DFT results

* strontium ruthenium osmium phosphide (SrRuOsP$_{2}$) (space group I$\bar{4}$m2): r²SCAN principal EFG component V$_{zz}$ at the Sr site -4.79 ×10²¹ V/m², (V$_{xx}$ − V$_{yy}$)/V$_{zz}$ at the Sr site 0.00, magnitude of C$_{Q}$(Sr) 35.4 MHz, highest Sr NQR frequency 5.89 MHz, principal EFG component V$_{zz}$ at the Ru site 6.75 ×10²¹ V/m², (V$_{xx}$ − V$_{yy}$)/V$_{zz}$ at the Ru site 0.00
* Mo$_{2}$Ti$_{4}$Ge$_{3}$C$_{3}$ (space group C2/c): r²SCAN principal EFG component V$_{zz}$ at the Mo site 1.34 ×10²¹ V/m², (V$_{xx}$ − V$_{yy}$)/V$_{zz}$ at the Mo site 0.48, magnitude of C$_{Q}$(Mo) 0.711 MHz, highest Mo NQR frequency 0.205 MHz
* Li2TlNp3Se6 (space group C2/m): r2SCAN+rVV10 principal EFG component V$_{zz}$ at the Li site 0.016 ×10²¹ V/m², (V$_{xx}$ − V$_{yy}$)/V$_{zz}$ at the Li site 0.45, magnitude of C$_{Q}$(Li) 0.015 MHz, highest Li NQR frequency 0.008 MHz, principal EFG component V$_{zz}$ at the Tl site -2.18 ×10²¹ V/m², (V$_{xx}$ − V$_{yy}$)/V$_{zz}$ at the Tl site 0.03
* intermetallic Y$_{2}$Pt$_{3}$Cu (space group P6$_{3}$/mmc): r²SCAN principal EFG component V$_{zz}$ at the Y site 0.09 ×10²¹ V/m², (V$_{xx}$ − V$_{yy}$)/V$_{zz}$ at the Y site 0.00, principal EFG component V$_{zz}$ at the Cu site -4.41 ×10²¹ V/m², (V$_{xx}$ − V$_{yy}$)/V$_{zz}$ at the Cu site 0.00, magnitude of C$_{Q}$(Cu) 23.5 MHz, highest Cu NQR frequency 11.7 MHz
* potassium silver bismuth chloride (KAg$_{2}$BiCl$_{6}$) (space group R3): r2SCAN+rVV10 principal EFG component V$_{zz}$ at the K site 0.83 ×10²¹ V/m², (V$_{xx}$ − V$_{yy}$)/V$_{zz}$ at the K site 0.00, magnitude of C$_{Q}$(K) 1.21 MHz, highest K NQR frequency 0.604 MHz, principal EFG component V$_{zz}$ at the Bi site -2.18 ×10²¹ V/m², (V$_{xx}$ − V$_{yy}$)/V$_{zz}$ at the Bi site 0.00
* LiCa2CuN2 (space group P42/mnm): r²SCAN principal EFG component V$_{zz}$ at the Li site -0.68 ×10²¹ V/m², (V$_{xx}$ − V$_{yy}$)/V$_{zz}$ at the Li site 0.13, magnitude of C$_{Q}$(Li) 0.657 MHz, highest Li NQR frequency 0.329 MHz, principal EFG component V$_{zz}$ at the Ca site -2.47 ×10²¹ V/m², (V$_{xx}$ − V$_{yy}$)/V$_{zz}$ at the Ca site 0.00
* intermetallic Sc$_{5}$Au$_{2}$Ga$_{2}$ (space group Cmce): r²SCAN principal EFG component V$_{zz}$ at the Ga site -3.16 ×10²¹ V/m², (V$_{xx}$ − V$_{yy}$)/V$_{zz}$ at the Ga site 0.92, magnitude of C$_{Q}$(Ga) 13.1 MHz, highest Ga NQR frequency 7.41 MHz
* CdLiSbF$_{6}$ (space group P312): r²SCAN principal EFG component V$_{zz}$ at the Sb site -1.17 ×10²¹ V/m², (V$_{xx}$ − V$_{yy}$)/V$_{zz}$ at the Sb site 0.00, magnitude of C$_{Q}$(Sb) 15.3 MHz, highest Sb NQR frequency 4.60 MHz, principal EFG component V$_{zz}$ at the F site 7.27 ×10²¹ V/m², (V$_{xx}$ − V$_{yy}$)/V$_{zz}$ at the F site 0.72
* intermetallic Zr$_{3}$Pd$_{3}$Zn$_{2}$Al (space group Amm2): r²SCAN principal EFG component V$_{zz}$ at the Zn site -1.56 ×10²¹ V/m², (V$_{xx}$ − V$_{yy}$)/V$_{zz}$ at the Zn site 0.86, magnitude of C$_{Q}$(Zn) 4.61 MHz, highest Zn NQR frequency 1.25 MHz, principal EFG component V$_{zz}$ at the Al site -0.60 ×10²¹ V/m², (V$_{xx}$ − V$_{yy}$)/V$_{zz}$ at the Al site 0.76
* intermetallic Sr$_{2}$RhCu$_{3}$Sn$_{4}$ (space group P$\bar{4}$m2): r²SCAN principal EFG component V$_{zz}$ at the Sr site -0.93 ×10²¹ V/m², (V$_{xx}$ − V$_{yy}$)/V$_{zz}$ at the Sr site 0.41, magnitude of C$_{Q}$(Sr) 6.85 MHz, highest Sr NQR frequency 1.13 MHz, principal EFG component V$_{zz}$ at the Rh site 0.17 ×10²¹ V/m², (V$_{xx}$ − V$_{yy}$)/V$_{zz}$ at the Rh site 0.00
* K$_{2}$ZnS$_{2}$O$_{8}$ (space group P2$_{1}$/c): r²SCAN principal EFG component V$_{zz}$ at the Zn site 1.97 ×10²¹ V/m², (V$_{xx}$ − V$_{yy}$)/V$_{zz}$ at the Zn site 0.55, magnitude of C$_{Q}$(Zn) 5.81 MHz, highest Zn NQR frequency 1.66 MHz
* Cu$_{2}$Rb$_{2}$SeS (space group Amm2): r2SCAN+rVV10 principal EFG component V$_{zz}$ at the S site -5.04 ×10²¹ V/m², (V$_{xx}$ − V$_{yy}$)/V$_{zz}$ at the S site 0.58, magnitude of C$_{Q}$(S) 8.46 MHz, highest S NQR frequency 4.46 MHz
* potassium indium antimonide (K$_{3}$InSb$_{2}$) (space group Ibam): r2SCAN+rVV10 principal EFG component V$_{zz}$ at the In site 1.16 ×10²¹ V/m², (V$_{xx}$ − V$_{yy}$)/V$_{zz}$ at the In site 0.38, magnitude of C$_{Q}$(In) 21.7 MHz, highest In NQR frequency 3.58 MHz, principal EFG component V$_{zz}$ at the Sb site -25.4 ×10²¹ V/m², (V$_{xx}$ − V$_{yy}$)/V$_{zz}$ at the Sb site 0.14
* potassium scandium hafnium telluride (K$_{3}$Sc$_{3}$HfTe$_{8}$) (space group R$\bar{3}$m): r2SCAN+rVV10 principal EFG component V$_{zz}$ at the K site -1.24 ×10²¹ V/m², (V$_{xx}$ − V$_{yy}$)/V$_{zz}$ at the K site 0.44, magnitude of C$_{Q}$(K) 1.81 MHz, highest K NQR frequency 0.933 MHz, principal EFG component V$_{zz}$ at the Sc site -0.59 ×10²¹ V/m², (V$_{xx}$ − V$_{yy}$)/V$_{zz}$ at the Sc site 0.61
* lanthanum gallium oxide (La$_{3}$GaO$_{6}$) (space group Cmc2$_{1}$): r²SCAN principal EFG component V$_{zz}$ at the Ga site -3.79 ×10²¹ V/m², (V$_{xx}$ − V$_{yy}$)/V$_{zz}$ at the Ga site 0.66, magnitude of C$_{Q}$(Ga) 15.7 MHz, highest Ga NQR frequency 8.38 MHz
* O'3-sodium nickel oxide (space group C2/m): r2SCAN+U principal EFG component V$_{zz}$ at the Na site -1.36 ×10²¹ V/m², (V$_{xx}$ − V$_{yy}$)/V$_{zz}$ at the Na site 0.63, magnitude of C$_{Q}$(Na) 3.43 MHz, highest Na NQR frequency 1.82 MHz, principal EFG component V$_{zz}$ at the Ni site -3.47 ×10²¹ V/m², (V$_{xx}$ − V$_{yy}$)/V$_{zz}$ at the Ni site 0.41